When cubic Fr$_2$BiCuCl$_6$ (Fm$\bar{3}$m, No. 225) is calculated with r2SCAN+rVV10, the hull distance is 4 meV atom⁻¹, the ρ$_{calc}$ is 5.40 g/cm^3 and the DFT+SOC formation energy is -1.568 eV atom⁻¹.